Simulation summary

crystal & symmetry & functional & remark & result \\
\hline
Ag2F4Li & Fddd, #70 & r2SCAN & - & total spin moment per formula unit 1.00 μB \\
Hf7O16Ti & P1, #1 & r2SCAN & - & total magnetic moment 0.00 μB per formula unit \\
CoNiZnSn & P4mm & rSCAN & another spin order may be lower & magnetic moment 1.01 μB/formula unit \\
antiperovskite Fe3NNi & - & r2SCAN+rVV10 & - & total spin moment per formula unit 8.8 μB \\
MnNdOP & P4/nmm, #129 & r2SCAN & 4f moments left out & total magnetic moment 0.00 μB per formula unit \\
K2PdH2 & I4/mmm & r2SCAN & - & total spin moment per formula unit 0.00 μB \\
MoO4Sn & Cmmm, #65 & PBEsol & - & magnetic moment per formula unit 0.00 μB \\
BiMg3O5 & P63/mmc, #194 & r2SCAN+rVV10 & - & magnetic moment 0.00 μB per formula unit \\